DFT results

We ran r2SCAN on Ag2Cd5O8Sn [I4/mmm, No. 139] and found that its shear modulus is 28 GPa and its Young's modulus is 78 GPa.

We ran r2SCAN+U on ilmenite-type MnO3Sn and found that its shear modulus is 56.9 GPa, its Young's modulus is 152 GPa, its Poisson ratio is 0.34, its density is 6.08 g/cm³, its hydrostatic bulk modulus is 155 GPa and its universal anisotropy index is 0.63. When MnO3Sn (perovskite structure, Pnma) is measured, the bulk modulus is 196 GPa (powder, isothermal, zero-pressure value from 7-20 GPa data, derivative assumed 4, static compression).

We ran r2SCAN+U shifted to the HSE06 gap on HTB-FeF3 [Cmcm] and found that its refractive index at long wavelengths is 1.51, its electronic permittivity is 2.28, its refractive index at 589 nm is 1.53, its birefringence at long wavelengths is 0.015, its birefringence at 589 nm is 0.017 and its Abbe number is 31. In experiments on FeF3 (rhombohedral, R-3c), the refractive index is 1.54 (single crystal, at 525 nm).

We ran HSE06 on a random solid solution of Gd3Nb0.7Sb0.3O7 [Cmcm, No. 63] (remark: The cell didn't keep the structure that is given, since the atoms of one kind of site moved 0.22 Å together, so its values are those of a distorted form) and found that its theoretical band gap is 4.52 eV.

When Ga4MnS8Zn [P-4, No. 81] is calculated with r2SCAN, the net magnetic moment is 0.00 μB per atom.

We ran r2SCAN on Ti3Fe8Al [R3m] and found that its formation energy is -0.21 eV per atom.

We ran r2SCAN on Te substituting for Zn (site 2 of 3) in 6H-ZnS [P63mc] (1 in 24) and found that its theoretical widest gap near the Fermi level is 0.992 eV and its theoretical gap between filled and empty levels is 0.992 eV. In the lab, undoped ZnS (6H, P63mc) shows a band gap of 3.84 eV.

When Al2As5BGa2 [R3m, No. 160] is calculated with HSE06, the theoretical band gap is 0.78 eV.